{"compound": "gallium aluminum oxide GaAlO3", "space_group": "R32", "method": "PET-OMAD-S (machine-learned potential)", "unit cell volume (hexagonal axes, Z = 6) [Å³]": 274.3}
{"compound": "intermetallic ScPt2Ga", "space_group": "Cmcm", "method": "MACE-MPA-0 (machine-learned potential)", "unit cell volume (Z = 4) [Å³]": 269.9}